monoclinic C$_8$H$_{24}$N$_7$Ta (space group C2/m); r2SCAN+rVV10; energy above hull (E$_{hull}$): 200 meV/atom; E$_{coh}$: 4.14 eV/atom; density: 1.98 g/cm³; formation energy with SOC: -0.146 eV/atom
tetragonal Ca$_2$Pt$_3$Ga$_4$Sn (space group P-4m2); DFT (r2SCAN); G-modulus: 23.5 GPa; modulus of elasticity in tension: 65.4 GPa; lateral contraction ratio ν: 0.39; density: 9.00 g/cm³; bulk modulus (K): 96.5 GPa; A^U: 0.13
tetragonal KNaNdNbO$_5$ (space group P4/nmm); DFT (r2SCAN); highest LO frequency of the IR-active modes: 850 cm-1
tetragonal Sc$_6$C$_2$Bi$_3$ (space group I4/mmm); DFT (r2SCAN); total DOS at the Fermi energy calculated with SOC: 0.34 per eV per atom
monoclinic Tc$_2$O$_2$F$_3$ (space group C2/c); DFT (r2SCAN); net magnetic moment μ: 0.00 Bohr magnetons per atom
ZnBe2Te3 (space group P63mc), (21-30) surface; DFT (r2SCAN); surface energy γ: 0.38 J/m²
orthorhombic BaZnOSe (space group Cmcm); DFT (r2SCAN); conduction-band effective mass: 0.27 m_e
orthorhombic Ca$_3$Ag$_4$Sn$_4$ (space group Immm); DFT (r2SCAN); total DOS at the Fermi energy calculated with SOC: 0.25 per eV per atom
Ca$_2$N/monolayer antimonene junction; r2SCAN+rVV10 (remark: the sheet didn't stay whole); unrelaxed W$_{sep}$: 1.753 J/m²; monolayer–substrate separation: 2.831 Å; contact work function: 3.574 eV; sheet-induced vacuum level shift: 0.153 eV
antifluorite Rb$_2$O, temperature: 300 K; r2SCAN+rVV10; heat-carrier mean free path (median): 6.8 nm; median group velocity of heat-carrying phonons: 2.3 km s⁻¹; κ-weighted median phonon relaxation time: 3.0 ps
rhombohedral KAuF$_6$(01-12) (space group R-3m), terminated by F over 2 F, from the bulk band edges; hybrid DFT (HSE06); surface EA: 6.34 eV
hexagonal Ta$_2$Ru$_3$VN$_6$ (space group P-6m2); DFT (PBEsol); lowest q = 0 optical phonon frequency ν$_{opt}$ (minus sign if imaginary): -198.6 cm-1
β-Cd$_2$(OH)$_3$Cl; DFT (r2SCAN); chlorine electric field gradient (V$_{zz}$): 2.02 ×10²¹ V/m²; asymmetry parameter η of the Cl EFG tensor: 0.41; Cl quadrupolar coupling magnitude: 4.00 MHz; highest NQR transition frequency for Cl: 2.05 MHz
cubic NdPt$_2$ (space group Fd-3m); DFT-LDA; a-axis length: 7.642 Å [observed: a = 7.694 Å (C15 Cu2Mg type)]
orthorhombic Co$_3$Si(001) (space group Cmcm), film thickness 10.9 Å; r2SCAN+rVV10 (remark: doubtful); spin polarisation near the Fermi level: -34.99 %
trigonal RuIr$_2$ (space group P-3m1); DFT (r2SCAN); area-weighted mean surface energy from the Wulff construction: 2.61 J/m²; flatness of the equilibrium crystal shape: 1.16; elongation of the equilibrium crystal habit: 1; E$_f$ of a 5 nm nanoparticle: 0.282 eV/atom
amorphous silicon lanthanum zirconium oxynitride (Si$_{0.51}$La$_{0.3}$Zr$_{0.19}$O$_{1.023}$N$_{0.551}$); r2SCAN+rVV10 (remark: a learned potential made the glass); Cahill-Pohl lower limit to the thermal conductivity at 300 K: 0.98 W/(m K); Cahill–Pohl κ$_{min}$ in the high-temperature limit: 1.1 W/(m K); speed of sound (longitudinal): 5.66 km s⁻¹; shear wave speed: 2.91 km s⁻¹
Y2AgIn2 (space group C2/m); DFT (r2SCAN); CIE 1976 lightness: 71; CIE a*: 2; CIELAB b* (+ yellow, − blue): 4; C* value in CIELAB color space: 4
Ti4ZnN2 (space group Cmcm); DFT (r2SCAN); closest Ti–N contact distance: 2.06 Å; closest Ti–Zn contact distance: 2.54 Å
orthorhombic PtCs₂Cl₂Br₂ (space group No. 25); DD-r2SCANH; calculated direct band gap: 5.397 eV
monoclinic Y$_4$Cu$_4$Se$_3$STe$_4$ (space group Pm); DFT (PBEsol); formation energy from the elements: -1.03 eV/atom
monoclinic HAsO$_3$ (space group P2$_1$/c); r2SCAN+rVV10; calculated bandgap: 4.44 eV
tetragonal LaNiPtGa$_2$(001) (space group P4/nmm), terminated by Ga over 2 Ni and, on the other side, terminated by La over Pt; DFT (r2SCAN); surface energy averaged over both terminations: 1.33 J/m²; half the trace of the mean surface stress tensor (tensile positive): 1.6 N/m
orthorhombic Y$_4$ZnTe$_3$ (space group Cmmm); r2SCAN+rVV10; zinc electric field gradient (V$_{zz}$): 4.70 ×10²¹ V/m²; asymmetry parameter η of the Zn EFG tensor: 0.04; Zn quadrupolar coupling magnitude: 13.9 MHz; highest NQR transition frequency for Zn: 4.16 MHz
BaGa (space group I4/mmm), (100) surface, 11.0 Å film; DFT (PBEsol); E$_{vac}$ − E$_F$: 3.28 eV
tetragonal Ca$_3$HfGeO$_7$ (space group I4mm); hybrid DFT (HSE06); calculated direct band gap: 5.124 eV
monoclinic TaS3 (space group P21/m); r2SCAN+rVV10; tantalum phonon band centre: 140 cm-1; sulfur phonon band centre: 287 cm-1
orthorhombic K$_2$TeOF$_4$ (space group Cmcm); DFT (r2SCAN); energy above hull (E$_{hull}$): 9 meV/atom; E$_{coh}$: 3.74 eV/atom; density: 3.53 g/cm³; formation energy with SOC: -2.438 eV/atom
Ba2SiS4 (space group Pnma); r2SCAN+rVV10; formation energy from the elements: -1.92 eV/atom
orthorhombic Ba$_3$Ag$_3$In$_8$ (space group Immm); DFT (r2SCAN) (remark: metallic, and in good metals electrons carry most of the heat); bulk modulus divided by modulus of rigidity: 1.78; longitudinal elastic wave velocity (v$_l$): 3.22 km s⁻¹; transverse acoustic velocity: 1.83 km s⁻¹; Debye velocity: 2.03 km s⁻¹; T$_{Debye}$: 199 K; minimum phonon thermal conductivity: 0.42 W/(m K)
hexagonal CsAs$_4$O$_6$I (space group P6/mmm); r2SCAN+rVV10; cesium phonon band centre: 64 cm-1; arsenic phonon band centre: 224 cm-1; oxygen phonon band centre: 442 cm-1; iodine phonon band centre: 64 cm-1
SiO$_2$ with a Ni$_3$Ta overlayer; r2SCAN with HSE06 band edges (remark: a learned potential made the glass; doubtful); p-type SBH: 4.91 eV